Simulation summary

compound  space group  functional  result
K₂RuF₅  C2/m, No. 12  r2SCAN  energy above the ground-state hull 48 meV atom⁻¹; cohesion energy 4.06 eV/atom; mass per unit volume 3.70 g/cm³
BaFe(PO₄)(OH)  P2₁2₁2₁, No. 19  r²SCAN+U  energy above the ground-state hull 7 meV atom⁻¹; mass per unit volume 4.56 g/cm³
Tl₂InI₃  Immm, No. 71  r²SCAN+rVV10  energy above the ground-state hull 35 meV atom⁻¹; cohesion energy 2.57 eV/atom; mass per unit volume 6.01 g/cm³; heat of formation with spin-orbit effects included -0.561 eV/atom
Mn₂CrF₆  P4₂/mnm, No. 136  r²SCAN+U  energy above the ground-state hull 25 meV atom⁻¹; mass per unit volume 3.92 g/cm³